When the (10-11) face of Cr2Mn [No. 164] (t_film = 9.9 Å) is calculated with r²SCAN+rVV10, the computed band gap is 0.0 eV.
We ran r²SCAN+rVV10 on C2H6N2S [No. 2] and found that its electron mass (at 10° from the normal to the ab plane) is 1.6 m_e, its electron mass (at 10° from [1−10]) is 3.6 m_e and its electron mass (at 2° from [110]) is 14 m_e.
When GdInI6 [No. 5] is calculated with HSE06 hybrid DFT, the computed layer band gap is 2.63 eV.
When cubic calcium metagermanate perovskite is calculated with DFT (PBEsol), the mean electron mass is 0.20 m_e.
We ran r2SCAN meta-GGA on Rb3VO(CO3)(O2)2 [No. 8] and found that its rms displacement along one axis at 0 K (Rb) is 0.054 Å, its rms displacement along one axis at 0 K (V) is 0.045 Å, its rms displacement along one axis at 0 K (C) is 0.058 Å and its rms displacement along one axis at 0 K (O) is 0.069 Å.
We ran r²SCAN+rVV10 on the Ni(111) [Fm-3m]/GeTe(111) [Fm-3m] interface (remark: this method failed a lab check: work of separation) and found that its work of separation is 1.69 J/m².
We ran HSE06 hybrid DFT on WMo3Se2S6 [P-6m2] and found that its computed band gap is 1.1 eV.
When a Mo-on-Ba substitution in tetragonal perovskite barium titanate (growth conditions giving the lowest defect formation energy) is calculated with r²SCAN with HSE06 band edges (remark: further charges may be stable; By its imaginary polar vibration the perfect crystal would distort at 0 K, and these numbers are for the undistorted form), the formation energy with Fermi level in mid gap is -0.24 eV.
We ran r2SCAN meta-GGA on YNiSi3 [No. 107] and found that its mean Bader basin volume (Y) is 14.6 Å³, its mean Bader basin volume (Ni) is 15.2 Å³ and its mean Bader basin volume (Si) is 16.2 Å³.
We ran DFT (PBEsol) on inverse perovskite Ti3InN ([001] axis strained uniaxially by -2.4%) and found that its volume is 14 Å³/atom.
We ran r2SCAN meta-GGA on Ca5Ge2Bi [No. 140] and found that its shear modulus is 32.3 GPa, its Young's modulus is 76.7 GPa, its Poisson ratio is 0.19, its density is 4.01 g/cm³, its hydrostatic bulk modulus is 40.4 GPa and its universal anisotropy index is 0.17.
When Ti16MnC8As7 [P-6m2] (no spin) is calculated with r2SCAN meta-GGA, the density is 5.70 g/cm³, the cohesive energy is 5.86 eV/atom and the states at Fermi level is 0.571 per eV per atom.
We ran r²SCAN+rVV10 with HSE06 band edges on a Sb vacancy in Sb4(P2Se6)3 [No. 14] (4e position (0.39, 0.21, 0.64), grown under conditions most conducive to this defect) (remark: further charges may be stable) and found that its formation energy with Fermi level at valence band top (charge +3) is 0.67 eV, its formation energy with Fermi level at valence band top (charge +2) is 0.41 eV, its formation energy with Fermi level at valence band top (charge +1) is 0.64 eV, its formation energy with Fermi level at valence band top (charge -1) is 1.97 eV, its formation energy with Fermi level at valence band top (charge -2) is 2.88 eV and its formation energy with Fermi level at valence band top (charge -3) is 3.78 eV.
When ordered Ba1.5Ca0.5Au [No. 12] is calculated with r2SCAN meta-GGA, the energy of formation is -0.6 eV/atom.
We ran r²SCAN+rVV10 with HSE06 band edges on NdGaO3(100) [Pnma] grown on SiC(110) [F-43m] (remark: 4f levels left out) and found that its valence offset (film less substrate) is -2.49 eV and its conduction offset (film less substrate) is 0.96 eV.
We ran r²SCAN+rVV10 with HSE06 band edges on a Te vacancy in CsErCdTe3 [No. 63] (Wyckoff position 8f (0, 0.38, 0.54), at the chemical potential limit most favorable to the defect) (remark: further charges may be stable) and found that its formation energy with Fermi level in mid gap is 1.42 eV.
When HfS2 [Fd-3m] is calculated with HSE06+D3(BJ), the computed smallest direct gap is 1.339 eV.
When BiCdO2F [P21/m] is calculated with r²SCAN+rVV10, the mean electron mass is 0.92 m_e.
We ran MS-B86bl on a neutral Cu interstitial in Rb2OsF6 [P-3m1] (27-atom cell, from the pure elements) (remark: doubtful: it includes the strain energy of another functional's geometry) and found that its defect formation energy is 2.6 eV.
When Mo8Si15S [No. 99] is calculated with r2SCAN meta-GGA, the bulk modulus is 212 GPa.
We ran r²SCAN with spin–orbit coupling on electrons as charge carriers in K2NaTlF6 [No. 225] and found that its Seebeck coefficient at 900 K (doping 1e+18 per cm³) is -602 μV/K, its Seebeck coefficient at 900 K (doping 1e+19 per cm³) is -404 μV/K, its Seebeck coefficient at 900 K (doping 1e+20 per cm³) is -214 μV/K and its Seebeck coefficient at 900 K (doping 1e+21 per cm³) is -68 μV/K.
When C16H18Cl2O2Sn [No. 2] is calculated with r²SCAN+rVV10, the electrons per atom (filled shells, C 2p) is 2.8, the band centre from the valence band top (filled shells, C 2p) is -4.78 eV, the electrons per atom (filled shells, O 2p) is 4.1, the band centre from the valence band top (filled shells, O 2p) is -5.12 eV, the electrons per atom (filled shells, Cl 3p) is 5.5 and the band centre from the valence band top (filled shells, Cl 3p) is -2.41 eV.
We ran r2SCAN meta-GGA on HfTiNi4Al2 [P4/mmm] and found that its volume is 13 Å³/atom.
We ran r²SCAN+U shifted to the HSE06 gap on ZnV2O(PO4)2 [No. 62] and found that its refractive index at long wavelengths is 1.85, its electronic permittivity is 3.43, its refractive index at 589 nm is 1.92, its birefringence at long wavelengths is 0.092, its birefringence at 589 nm is 0.131 and its onset of direct absorption at 1 per μm is 2.66 eV.
We ran r²SCAN+D3(BJ)+SOC on NaZnP [No. 187] and found that its hole mass (harmonic mean over directions) is 0.275 m_e.
When ZrTaGa4 [No. 191] is calculated with HSE06 hybrid DFT, the computed band gap is 0.0 eV.
We ran r²SCAN with HSE06 band edges on a Li-on-Mg substitution in SrLaMgTaO6 [No. 7] (remark: further charges may be stable) and found that its unpaired electrons (charge +2) is 1, its unpaired electrons (charge 0) is 1 and its unpaired electrons (charge -1) is 0.00.
We ran HSE06 with spin–orbit coupling on the In0.4375Ga0.5625As0.875P0.125–In0.6875Al0.25Ga0.0625As heterointerface, pseudomorphic on In0.375Al0.625As(001) and found that its electron barrier from the first layer into the second is 0.0715 eV, its hole barrier from the first layer into the second is 0.0168 eV, its computed first layer's gap is 0.839 eV and its computed second layer's gap is 0.927 eV.
We ran r²SCAN with spin–orbit coupling on electrons as charge carriers in Sr3GaN3 [No. 176] (remark: The undoped crystal's own electrons and holes change the coefficient by 10 μV/K or more up to 10¹⁸ per cm³ at 900 K, and the second set's often at heavier doping and lower temperature too. Those values hang on the gap, and on giving electrons and holes the same relaxation time. r2SCAN usually makes a gap too narrow. HSE06 gives these bands a gap of 1.43 eV) and found that its highest power factor over relaxation time (300 K) is 2.1 ×10¹⁰ W/(m K² s), its highest power factor over relaxation time (600 K) is 5.7 ×10¹⁰ W/(m K² s) and its highest power factor over relaxation time (900 K) is 10 ×10¹⁰ W/(m K² s).
When the (10-14) surface of TiMoC2 [R-3m] (ending in TiMoC2 over TiMoC2) is calculated with r2SCAN meta-GGA, the work function is 3.9 eV.
When LaTe2 (lanthanum ditelluride) [No. 129] is calculated with r²SCAN+rVV10, the states at the Fermi level per eV per atom of its element (La 5d) is 0.090, the states at the Fermi level per eV per atom of its element (La 4f) is 0.046, the states at the Fermi level per eV per atom of its element (Te 5s) is 0.009 and the states at the Fermi level per eV per atom of its element (Te 5p) is 0.20.
We ran PBEsol+DMFT at 600 K with a fixed double counting on Fe2Co2Al7 [No. 166] (double counting: fixed, bands: pbesol, kelvin: 600) and found that its magnetic ions' share of the states at the poorer edge of the gap by DMFT, taken as 0 if there is no gap or a wide band sets it is 0.00 % and its mean lasting moment of the Fe atoms by DMFT is 1.09 μB.